First-principles data

Formula & Symmetry & System & Theory & Remark & Result & measured \\
\hline
Y4GeAs2Se & P2/m & - & r2SCAN meta-GGA & - & computed Eg 0.00 eV & - \\
Co16La2Ti & R3m, No. 160 & - & r2SCAN meta-GGA & - & electric field gradient Vzz at Ti 4.07 ×10²¹ V/m²; electric field gradient asymmetry η at the titanium nucleus 0.00; abs(CQ) for Ti 24.3 MHz; highest Ti NQR frequency 5.21 MHz & - \\
PdNi6Cu3Sn2 & P-3m1 & - & r2SCAN meta-GGA & - & cell parameter a 4.142 angstrom; cell length c 10.19 angstrom; crystallographic density Dx 9.721 g cm⁻³; average nearest-neighbour interatomic distance 2.503 angstrom & - \\
Gd/Si(110) & - & - & r2SCAN with HSE06 band edges & 4f levels left out & Schottky barrier Φn 0.40 eV; Schottky barrier Φp 0.72 eV & Gd on Si: Schottky barrier for electrons 0.37 eV (n-type; contact is a silicide of the listed metal) \\
Nb3O6Zr & R-3, No. 148 & n-type conduction & HSE06 + SOC & - & Seebeck coefficient at 600 K and a carrier concentration of 1e+18 cm⁻³ -752 μV K⁻¹; Seebeck coefficient at 600 K and a carrier concentration of 1e+19 cm⁻³ -553 μV K⁻¹; Seebeck coefficient at 600 K and a carrier concentration of 1e+20 cm⁻³ -354 μV K⁻¹; Seebeck coefficient at 600 K and a carrier concentration of 1e+21 cm⁻³ -149 μV K⁻¹ & - \\
C9H4Cl6O4 & P2_1, No. 4 & - & HSE06 hybrid DFT & - & computed lowest direct bandgap 4.95 eV; computed electronic band gap Eg with SOC included 4.94 eV & - \\
InAl3P4 & Pmm2 & - & DFT (PBEsol) & - & lowest zone-center optical phonon frequency (negative if imaginary) 78.46 cm⁻¹ & - \\
ScHfRhCu & F-43m & - & r2SCAN meta-GGA & - & rigidity modulus 47.8 GPa; tensile modulus 129 GPa; Poisson's coefficient ν 0.35; crystallographic density Dx 9.57 g cm⁻³; bulk modulus of elasticity 143 GPa; Ranganathan–Ostoja-Starzewski anisotropy index 0.17 & - \\
InS3Sb & Cmc2_1, No. 36 & - & HSE06+D3 & - & heat of formation -0.45 eV atom⁻¹ & - \\
MgYZn2In & I-4m2 & - & PET-OMat-S (machine-learned potential) & without LO-TO splitting & highest optical phonon frequency at Γ 252 cm⁻¹ & - \\
BaO3Pt & P6_3mc, No. 186 & - & r2SCAN meta-GGA & - & average second-order on-site IFC of Ba atoms 75 N/m; average second-order on-site IFC of Pt atoms 678 N/m; average second-order on-site IFC of O atoms 200 N/m & - \\
AgCuGaZn & F-43m, No. 216 & - & r2SCAN meta-GGA & - & Ga 4s orbital occupancy per atom 1.4; occupied Ga 4s band centre relative to EF -7.23 eV; Ga 4p orbital occupancy per atom 3.1; occupied Ga 4p band centre relative to EF -3.90 eV & - \\
CaPt5(10-11) surface & P6/mmm, No. 191 & outermost layer half a layer of Pt, subsurface Pt and CaPt2 & r2SCAN meta-GGA & - & Pt surface-atom displacement along the outward normal, referenced to the slab center -0.10 angstrom & - \\
ordered Rb1.5Na0.5CeS3 & C2/m, No. 12 & - & r2SCAN+rVV10 shifted to the HSE06 gap & - & computed E_onset − Eg 0.13 eV; direct absorption onset at α = 10 μm⁻¹ 2.67 eV; direct absorption coefficient at 589 nm 0.00 per μm; ideal solar cell efficiency for a 0.5 μm thick absorber with direct absorption only 10.3 % & - \\
Ag2AlF6Li & Fm-3m, No. 225 & - & r2SCAN + SOC & - & r2SCAN+SOC band gap 2.64 eV & - \\
AlO6ScY2 & P2_1/c, No. 14 & p-type carriers & HSE06 + SOC & - & Seebeck coefficient at 600 K and a carrier concentration of 1e+18 cm⁻³ 725 μV K⁻¹; Seebeck coefficient at 600 K and a carrier concentration of 1e+19 cm⁻³ 528 μV K⁻¹; Seebeck coefficient at 600 K and a carrier concentration of 1e+20 cm⁻³ 335 μV K⁻¹; Seebeck coefficient at 600 K and a carrier concentration of 1e+21 cm⁻³ 172 μV K⁻¹ & - \\
DyHg2 & P6/mmm & - & r2SCAN, with independent particles & - & extinction coefficient κ of the film at a wavelength of 193 nm 1.71; refractive index n of the film at 193 nm 0.69; thickness giving an optical density (OD) of 3 at a wavelength of 193 nm 68 nm & - \\
O3PtSr & Cmcm, No. 63 & - & r2SCAN meta-GGA & - & ⟨ħω_LO⟩ 53 meV & - \\
Al3Mg2Pt4 & Cmce, No. 64 & - & r2SCAN meta-GGA & - & reflectivity for light of wavelength 450 nm 54 %; reflectivity for light of wavelength 550 nm 62 %; reflectivity for light of wavelength 633 nm 67 %; reflectivity for light of wavelength 650 nm 68 % & - \\
TiMo4 & R-3m & - & r2SCAN meta-GGA & - & ħω_p 5.7 eV; square root of the mean-square Fermi velocity 0.66 ×10⁶ m/s; logarithmic average phonon frequency ω_log 23 meV; ħω̄_2 26 meV; product λ⟨ω²⟩ of electron-phonon coupling strength and mean-square phonon energy 150 meV²; median phonon energy weighted by α²F(ω)/ω 25 meV & - \\
AgAlSSe & I2_12_12_1, No. 24 & - & HSE06 hybrid DFT & - & computed lowest direct bandgap 2.74 eV; computed electronic band gap Eg with SOC included 2.64 eV & - \\
ScZrPd4Ga2 & P-6m2 & - & r2SCAN meta-GGA & - & bulk modulus 145 GPa & - \\
CuNi2(PO4)2 & P-1 & - & r2SCAN+U & - & shortest P–O distance 1.51 angstrom; shortest Cu–O distance 1.91 angstrom; shortest Ni–O distance 2.00 angstrom & - \\
MgZrAl & - & (10-10) film, about 14 Å thick (on the ordered crystal's own axes), with Si for the outermost Al & HISS & - & work function 3.94 eV & - \\
benitoite-type BaO9Si3Zr & - & p-type carriers & HSE06 + SOC & - & maximum PF/τ at room temperature 12 ×10¹⁰ W/(m K² s); maximum PF/τ at 600 K 24 ×10¹⁰ W/(m K² s); maximum PF/τ at 900 K 28 ×10¹⁰ W/(m K² s) & - \\
GePdZr4 & P4/mcc, No. 124 & - & r2SCAN meta-GGA & - & d(log moment)/d(log volume) 1.77; bulk modulus of elasticity 127 GPa & - \\
Ni3Pt2Rh3 & Pmmm, No. 47 & - & r2SCAN + SOC & - & magnetic anisotropy energy density 4.67 MJ/m³; MAE 0.51 meV per magnetic atom; μ₀H_K 18 T; magnetic hardness parameter 3.68; upper limit of the energy product 86 kJ/m³; total spin magnetisation (μ₀M_spin) 0.66 T & - \\
InLaY14 & Amm2, No. 38 & - & r2SCAN meta-GGA & - & worst-axis ρ0λ 66.9 ×10⁻¹⁶ Ω m²; transport spin polarization Pt 1 % & - \\
GeMoSi & F222, No. 22 & - & DFT (PBEsol) & - & bulk modulus 195 GPa & - \\
LiNbO3-type MgO3Sn & - & - & DFT-LDA & - & cell volume per atom 10.9 Å3/atom & - \\
Ni2Rh3Ir & P4/mmm & - & r2SCAN meta-GGA & - & computed Eg 0.00 eV & - \\
O4PtSn & I4_1md, No. 109 & - & r2SCAN meta-GGA & - & cell volume per atom 11.5 Å3/atom & - \\